First-principles data

Compound  Symmetry  System  Method  Remark  Result
Mg4TeSeS10  P-1  -  revTPSS  doubtful: it includes the strain energy of another functional's geometry  heat of formation -0.56 eV atom⁻¹
Bi2CsBr7  P-1, triclinic  p-type transport  r2SCAN + spin-orbit coupling  The holes are so heavy that they may hop rather than move in bands, which the calculation assumes  thermoelectric power (TEP) at 900 K with doping of 1e+18 per cubic centimetre 789 μV K⁻¹; thermoelectric power (TEP) at 900 K with doping of 1e+19 per cubic centimetre 591 μV K⁻¹; thermoelectric power (TEP) at 900 K with doping of 1e+20 per cubic centimetre 392 μV K⁻¹; thermoelectric power (TEP) at 900 K with doping of 1e+21 per cubic centimetre 192 μV K⁻¹
W2VB4  Immm, orthorhombic  -  DFT-r2SCAN  -  modulus of elasticity in shear 220 GPa; Young's modulus of elasticity 538 GPa; Poisson's ratio σ 0.23; mass per unit volume 11.8 g/cm^3; bulk modulus −V(∂P/∂V) 325 GPa; universal elastic anisotropy (AU) 0.18
FeO(SO4)  C2/c  -  r2SCAN+U  -  incompressibility 61 GPa